Simulation summary

When C4H8BF4LiO in P21/c is calculated with r2SCAN+rVV10, the exfoliation energy normalised by in-plane area is 13.3 meV/Å^2, the exfoliation energy per atom is 15 meV/atom, the monolayer ionization potential is 6.73 eV and the monolayer electron affinity is 0.38 eV. When CaZnAsCl in R-3m is calculated with r2SCAN+rVV10, the exfoliation energy normalised by in-plane area is 13.0 meV/Å^2, the exfoliation energy per atom is 24 meV/atom, the monolayer ionization potential is 5.06 eV, the monolayer electron affinity is 3.69 eV and the monolayer thickness t (top to bottom atomic plane) is 9.77 Å. When NbTe3 in Cmcm is calculated with r2SCAN+D4, the exfoliation energy normalised by in-plane area is 24.1 meV/Å^2 and the E_exf (no vdW term) is 9.81 meV/Å^2. We ran r2SCAN+rVV10 on Ta2PtTe6 in C2/m and found that its exfoliation energy normalised by in-plane area is 22.7 meV/Å^2, its exfoliation energy per atom is 92 meV/atom, its monolayer density of states at the Fermi level is 0.20 per eV per atom, its single-layer band overlap is 0.63 eV and its monolayer WF is 4.75 eV. When SrCaCuAl in R3m is calculated with r2SCAN+rVV10, the exfoliation energy normalised by in-plane area is 39.5 meV/Å^2, the exfoliation energy per atom is 161 meV/atom, the exfoliation energy for a more favorable stacking order is 40.0 meV/Å^2, the monolayer density of states at the Fermi level is 0.51 per eV per atom and the vacuum level shift ΔE_vac across the layer is 0.18 eV. When germanium monotelluride in R-3m is calculated with r2SCAN+rVV10, the exfoliation energy normalised by in-plane area is 30.5 meV/Å^2 and the E_exf (no vdW term) is 16.9 meV/Å^2. When Co5(TeO6)(TeO3)2 in P3 is calculated with r2SCAN+U+rVV10, the exfoliation energy normalised by in-plane area is 20.0 meV/Å^2. We ran r2SCAN+rVV10 on Sn2Te2Se in R-3m and found that its exfoliation energy normalised by in-plane area is 21.4 meV/Å^2, its exfoliation energy per atom is 64 meV/atom, its exfoliation energy for a more favorable stacking order is 23.2 meV/Å^2, its monolayer density of states at the Fermi level is 0.44 per eV per atom and its monolayer WF is 4.89 eV. When V2Te in P4/nmm is calculated with r2SCAN+rVV10, the exfoliation energy normalised by in-plane area is 31.9 meV/Å^2, the exfoliation energy per atom is 56 meV/atom, the monolayer density of states at the Fermi level is 0.54 per eV per atom, the monolayer WF is 4.00 eV and the M_tot (monolayer) is 0.45 μB per formula unit. When CrPoBr in P3m1 is calculated with r2SCAN+rVV10, the exfoliation energy normalised by in-plane area is 16.0 meV/Å^2, the exfoliation energy per atom is 68 meV/atom and the vacuum level shift ΔE_vac across the layer is 0.28 eV. We ran r2SCAN+rVV10 on NiGeS3 in Amm2 and found that its exfoliation energy normalised by in-plane area is 10.9 meV/Å^2, its exfoliation energy per atom is 45 meV/atom, its exfoliation energy for a more favorable stacking order is 12.2 meV/Å^2 and its vacuum level shift ΔE_vac across the layer is 0.34 eV. We ran r2SCAN+rVV10 on ThGeTe4 in Cmc21 and found that its exfoliation energy normalised by in-plane area is 22.3 meV/Å^2 and its E_exf (no vdW term) is 6.55 meV/Å^2.